We ran r2SCAN on SrOsO3 [C2/m] and found that its E above hull is 2 meV per atom, its cohesive energy is 5.69 eV per atom, its ρ is 7.06 g/cm^3 and its energy of formation including the spin-orbit interaction is -2.004 eV per atom.
We ran r2SCAN+U+rVV10 on monoclinic Cd5MnCl12 [C2/m] and found that its E above hull is 2 meV per atom and its ρ is 3.95 g/cm^3.
We ran r2SCAN on tetragonal Ca8Sb4H2O [I4/mmm] and found that its E above hull is 14 meV per atom, its cohesive energy is 3.72 eV per atom, its ρ is 3.78 g/cm^3 and its energy of formation including the spin-orbit interaction is -1.427 eV per atom.
We ran r2SCAN+rVV10 on monoclinic Li3PrPm2Te6 [C2/m] (remark: 4f levels left out) and found that its E above hull is 1 meV per atom, its ρ is 5.61 g/cm^3 and its energy of formation including the spin-orbit interaction is -1.514 eV per atom.
We ran r2SCAN on monoclinic HgOs2F11 [C2/m] and found that its E above hull is 32 meV per atom, its cohesive energy is 3.71 eV per atom, its ρ is 5.69 g/cm^3 and its energy of formation including the spin-orbit interaction is -1.827 eV per atom.
When monoclinic Ga4SiSe7 [Pc] is calculated with r2SCAN+rVV10, the E above hull is 89 meV per atom, the cohesive energy is 3.54 eV per atom and the ρ is 4.59 g/cm^3.
We ran r2SCAN+U on triclinic Fe10O11 [P-1] and found that its E above hull is 41 meV per atom and its ρ is 5.57 g/cm^3.
When triclinic BaSrSi4O4N4 [P1] is calculated with r2SCAN, the E above hull is 2 meV per atom, the cohesive energy is 6.08 eV per atom and the ρ is 4.05 g/cm^3.
We ran r2SCAN on rhombohedral TlZn4Sb3O12 [R3] and found that its E above hull is 0.0 meV per atom, its cohesive energy is 4.05 eV per atom, its ρ is 6.71 g/cm^3 and its energy of formation including the spin-orbit interaction is -1.552 eV per atom.
When K2MgH2F2 [I4/mmm] is calculated with r2SCAN, the E above hull is 22 meV per atom, the cohesive energy is 3.26 eV per atom and the ρ is 2.32 g/cm^3.
We ran r2SCAN on Sr3GeO5 [P4/ncc] and found that its E above hull is 6 meV per atom, its cohesive energy is 5.40 eV per atom and its ρ is 4.96 g/cm^3.
We ran r2SCAN+rVV10 on La7Br12Cl [R-3] and found that its E above hull is 35 meV per atom, its cohesive energy is 4.47 eV per atom and its ρ is 4.98 g/cm^3.
When triclinic K3Tl(IO3)6 [P-1] is calculated with r2SCAN, the E above hull is 0.0 meV per atom, the cohesive energy is 3.00 eV per atom, the ρ is 4.77 g/cm^3 and the energy of formation including the spin-orbit interaction is -0.718 eV per atom.
We ran r2SCAN+U+rVV10 on K2CdVCl6 [Fm-3m] and found that its E above hull is 58 meV per atom and its ρ is 2.93 g/cm^3.
When orthorhombic EuB5O7F3 [Cmc21] is calculated with r2SCAN, the E above hull is 0.0 meV per atom, the cohesive energy is 6.40 eV per atom and the ρ is 3.55 g/cm^3.
When MoSe4I [P-1] is calculated with r2SCAN+rVV10, the E above hull is 0.0 meV per atom, the cohesive energy is 3.43 eV per atom, the ρ is 5.41 g/cm^3 and the energy of formation including the spin-orbit interaction is -0.379 eV per atom.
We ran r2SCAN on tetragonal Gd2Pd2O5 [P42/m] and found that its E above hull is 0.0 meV per atom, its cohesive energy is 5.75 eV per atom and its ρ is 8.75 g/cm^3.
We ran r2SCAN+rVV10 on triclinic C13H11NS2 [P-1] and found that its E above hull is 260 meV per atom, its cohesive energy is 4.97 eV per atom and its ρ is 1.48 g/cm^3.
We ran r2SCAN+rVV10 on C6H8O4 [P1] and found that its E above hull is 238 meV per atom, its cohesive energy is 4.71 eV per atom and its ρ is 1.56 g/cm^3.
We ran r2SCAN on Zn5SeS4 [P3m1] and found that its E above hull is 11 meV per atom, its cohesive energy is 3.12 eV per atom and its ρ is 4.39 g/cm^3.
We ran r2SCAN+rVV10 on BaLaAgCl6 [P-31c] and found that its E above hull is 118 meV per atom, its cohesive energy is 4.27 eV per atom and its ρ is 3.46 g/cm^3.
We ran r2SCAN on NaLiPbF6 [P-31c] and found that its E above hull is 22 meV per atom, its cohesive energy is 3.78 eV per atom, its ρ is 4.83 g/cm^3 and its energy of formation including the spin-orbit interaction is -2.553 eV per atom.
We ran r2SCAN+U on triclinic CeTiV2O6 [P1] and found that its E above hull is 75 meV per atom and its ρ is 5.50 g/cm^3.
We ran r2SCAN+rVV10 on triclinic C18H21O6P [P1] and found that its E above hull is 200 meV per atom, its cohesive energy is 4.86 eV per atom and its ρ is 1.43 g/cm^3.